Simulation summary

compound	symmetry	system	theory	remark	result
vacancy-ordered double perovskite cesium hexabromoplatinate	#225	-	r2SCAN+rVV10	-	volume 33.0 Å³ per atom
YInN$_{2}$	#115	-	LDA	-	lowest optical phonon at the zone centre (negative if imaginary) 132.6 cm⁻¹
HfZr$_{2}$	#8	-	r²SCAN	-	magnetic moment 0.00 μB per atom
TlNbOF$_{4}$	#57	-	r2SCAN+rVV10	-	formation energy -2.97 eV per atom
HfTiSi$_{4}$	#22	point defect C$_\text{i}^{×}$, 36-atom cell, from the pure elements	r²SCAN	doubtful: it includes the strain energy of another functional's geometry	formation energy 1.97 eV
Na$_{2}$AgBr$_{3}$	#164	-	DD-RSH-CAM with spin-orbit coupling	-	calculated excess of the least direct gap over the band gap by DD-RSH-CAM 0.00 eV
Cs$_{2}$FeH$_{5}$	#12	-	HSE06	-	calculated least direct gap 2.57 eV
Heusler LiIrGa$_{2}$	-	-	PBEsol	-	bulk modulus 140 GPa